With r2SCAN+rVV10, we obtain for monoclinic FeVO3 (C2/m) an enthalpy of formation of -2.2 eV/atom. With DFT-r2SCAN, we obtain for triclinic CrTaO2(OH)4 (P1) an enthalpy of formation of -1.9 eV/atom. With r2SCAN+rVV10, we obtain for Th3P4-type La3S4 an enthalpy of formation of -2.5 eV/atom. Experimentally, it has a formation enthalpy of -401 kcal/mol (298 K). With DFT-PBE, we obtain for tetragonal MgGa4 (I4/m) an enthalpy of formation of -0.1 eV/atom. Calculations on rhombohedral KHgF3 (R-3c) with DFT-r2SCAN yield an enthalpy of formation of -2.2 eV/atom. Calculations on NaNbO3 (R-3c) with r2SCAN+rVV10 yield an enthalpy of formation of -2.8 eV/atom. In the lab, NaNbO3 (rhombic, Pbcm) shows a formation enthalpy of -1325 kJ/mol (298 K). With r2SCAN+U, we obtain for monoclinic Ca2Hg2FeO5 (C2/m) an enthalpy of formation of -1.9 eV/atom. Calculations on tetragonal GaAl2N2As (I-4m2) with PET-OMAD-S (machine-learned potential) yield an enthalpy of formation of -0.6 eV/atom. Calculations on hexagonal ScIn2GaO6 (P-6m2) with SevenNet-l3i5 (machine-learned potential) yield an enthalpy of formation of -2.1 eV/atom. Calculations on tetragonal ordered LiI0.75Br0.25 (I-42m) with r2SCAN+rVV10 yield an enthalpy of formation of -1.5 eV/atom. Calculations on monoclinic V3RuOs2Be2 (C2) with DFT-r2SCAN yield an enthalpy of formation of -0.3 eV/atom. With DFT-r2SCAN, we obtain for rhombohedral ZrGeF6 (R-3) an enthalpy of formation of -3.2 eV/atom. Calculations on orthorhombic RbB2F7 (Imm2) with r2SCAN+rVV10 yield an enthalpy of formation of -3.1 eV/atom. With DFT-r2SCAN, we obtain for TaCuB4 (Amm2) an enthalpy of formation of -0.3 eV/atom. With r2SCAN+U, we obtain for monoclinic Rb2NiFeO4 (C2) an enthalpy of formation of -1.5 eV/atom. Calculations on tetragonal CdPbSe2 (P-4m2) with DFT-r2SCAN yield an enthalpy of formation of -0.6 eV/atom. Calculations on tetragonal KTeS (I-42d) with r2SCAN+rVV10 yield an enthalpy of formation of -0.8 eV/atom. With DFT-r2SCAN, we obtain for cubic TiIrP (F-43m) an enthalpy of formation of -1.1 eV/atom. With r2SCAN+rVV10, we obtain for tetragonal GaZrSe (I4/mmm) an enthalpy of formation of -1.1 eV/atom. Calculations on cubic Mg3PbSe4 (Pm-3m) with DFT-r2SCAN yield an enthalpy of formation of -1.1 eV/atom. Calculations on rhombohedral CaLaIr4 (R-3m) with DFT-r2SCAN yield an enthalpy of formation of -0.7 eV/atom. With r2SCAN+U+rVV10, we obtain for monoclinic vanadyl dibromide (C2/c) an enthalpy of formation of -1.4 eV/atom. With DFT-r2SCAN, we obtain for trigonal rubidium aluminum molybdate (P-3) an enthalpy of formation of -2.4 eV/atom. Calculations on cubic Cs2LiLuF6 (Fm-3m) with r2SCAN+rVV10 yield an enthalpy of formation of -3.6 eV/atom.